Computed values

Compound, Space group, Functional, Longitudinal speed of sound [km/s], Transverse speed of sound [km/s], Debye temperature [K], expt.
Na, Im-3m, vdW-DF3-opt2, 3.31, 1.55, 143, "longitudinal speed of sound = 3310 m/s (bcc), transverse speed of sound = 1.7 km/s (293 K), Debye temperature = 160 K (average value)"